When RhMg$_{11}$Sr (space group C2/m, #12) is calculated with r2SCAN, the elastic shear modulus is 19.8 GPa, the E is 51.3 GPa, the Poisson's ratio is 0.29, the ρ$_{calc}$ is 2.53 g/cm3, the B is 41.6 GPa and the universal anisotropy index A^U is 1.2.

We ran r2SCAN+U+rVV10 on Mo$_2$NCl$_7$ (space group P-1, #2) and found that its per-atom electron population of the occupied Mo(4d) states is 4.0, its normalized first moment of the occupied Mo 4d projected density of states about the VBM is -3.71 eV, its per-atom electron population of the occupied N(2p) states is 3.6, its normalized first moment of the occupied N 2p projected density of states about the VBM is -3.71 eV, its per-atom electron population of the occupied Cl(3p) states is 5.3 and its normalized first moment of the occupied Cl 3p projected density of states about the VBM is -2.45 eV.

When MgHfZr (space group P2/m) (1 + 1 superlattice) is calculated with HSE06, the calculated VBM–CBM gap is 0.00 eV.

We ran r2SCAN+rVV10 with HSE06 band edges on Cmcm InBr(010) on Ibam Ba2ZnSb2(010) and found that its hole barrier from the film into the substrate is -0.68 eV and its electron barrier from the substrate into the film is 0.01 eV.